HfZr₂Au₄Sn₄ (space group No. 121) by DFT-r2SCAN -> bulk modulus B0 104 GPa
Ca₂CdO₂Cl₂ (space group No. 12) by DFT-r2SCAN -> bulk modulus B0 54 GPa
ordered In₀.₂Al₀.₈Sb (space group No. 44) by r²SCAN+rVV10 -> bulk modulus B0 55 GPa
verbeekite (PdSe₂) by DFT-r2SCAN -> bulk modulus B0 54 GPa
Mg2NiSi (space group P63/mmc) by DFT-PBEsol -> bulk modulus B0 84 GPa
InAl₃AsSb₃ (space group No. 160) by PET-OMAD-S (machine-learned potential) -> bulk modulus B0 51 GPa
PdPt6Zn (space group P4/mmm) by DFT-r2SCAN -> bulk modulus B0 243 GPa
PtCo₂ (space group No. 227) by BEEF-vdW -> bulk modulus B0 198 GPa
LiNb₂O₅ (space group No. 63) by DFT-r2SCAN -> bulk modulus B0 133 GPa
A-La₂O₃ by DFT-PBE -> bulk modulus B0 114 GPa [experiment: bulk modulus 113 GPa (A-type hexagonal)]
RbLiCdSe₂ (space group No. 119) by DFT-r2SCAN -> bulk modulus B0 24 GPa
Ra₂TeH₂ (space group No. 139) by DFT-HSE06 -> bulk modulus B0 30 GPa
In₂O(PO₄) (space group No. 12) by DFT-r2SCAN -> bulk modulus B0 107 GPa
Ag₃Cu₅ (space group No. 65) by EAM (force field) -> bulk modulus B0 111 GPa
Mg₅TiAu₆ (space group No. 71) by DFT-r2SCAN -> bulk modulus B0 97 GPa
Mn₄Co₄SiGe₃ (space group No. 6) by PET-OMat-S (machine-learned potential) -> bulk modulus B0 152 GPa
NaAg₃Bi₂Ni₄V₆O₂₄ (space group No. 2) by r²SCAN+U -> bulk modulus B0 99 GPa
Ti2GeSi (space group Amm2) by DFT-r2SCAN -> bulk modulus B0 145 GPa
Ca₄SbSe₂Cl (space group No. 139), at the lattice parameters of Ca₄AsSe₂Cl by DFT-PBEsol -> bulk modulus B0 54 GPa
Ba₂Pd₉Sb₃ (space group No. 15) by DFT-r2SCAN -> bulk modulus B0 81 GPa
TaNb2Au (space group P42/mmc) by DFT-r2SCAN -> bulk modulus B0 200 GPa
Ti₃Mn₂Ag (space group No. 123) by DFT-r2SCAN -> bulk modulus B0 151 GPa
V₃Co₂Pt (space group No. 123), at the lattice parameters of V₃Rh₂Pt by DFT-HSE06 -> bulk modulus B0 164 GPa
NbVW₂ (space group No. 225) by DFT-PBEsol -> bulk modulus B0 254 GPa